1. ordered PbS0.25Se0.75 (Pmmm): HSE06 θD from the mean sound velocity 211.1 K